DFT results

Co2Cu (I4/mmm) by EAM (force field) -> volume of the conventional unit cell 68.16 Å³, number of formula units Z 2, volume per atom 11.36 Å³
trigonal Ca2CN2F2 (P-3m1) by revTPSS -> unit cell volume 101.1 Å³, number of atoms in the cell 7
monoclinic Ag2InTe3 (Cc) by r²SCAN+rVV10 -> unit cell volume 775.2 Å³, number of formula units Z 4
AuSe (C2/m) by MACE-MPA-0 (a learned potential that was trained on PBE), at its own relaxed structure and not DFT's -> cell volume 208.0 Å³, number of formula units Z 4, volume per atom 26.00 Å³
orthorhombic ZrTiTa2Si4Ge4 (Pmm2) by PBEsol -> conventional cell volume 195.9 Å³, number of atoms in the cell 12
triclinic Sb3O5F3 (P1) by r²SCAN+D4 -> unit cell volume 163.3 Å³, number of atoms in the cell 11
tetragonal CaScTaIr2 (I-4m2) by rSCAN -> unit cell volume 209.6 Å³, number of formula units Z 2
orthorhombic Zn4Te3Se (Amm2) by PET-OMAD-S (machine-learned potential) -> unit cell volume 425.2 Å³, number of formula units Z 2
monoclinic ZnCd2Ga2GeO8 (Cm) by PBE -> unit-cell volume 341.9 Å³, number of atoms in the cell 28, volume per atom 12.21 Å³
orthorhombic CaPbSn2O6 (Pmm2) by PBE -> volume of the unit cell (Z = 1) 139.0 Å³, volume per atom 13.90 Å³
triclinic C6H8B2O4 (P-1) by rVV10 -> unit cell volume (Z = 1) 177.2 Å³, volume per atom 8.861 Å³
cubic Sr2ZrMnO6 (Fm-3m) by PBEsol+U (remark: not the ground state) -> conventional cell volume (Z = 4) 493.2 Å³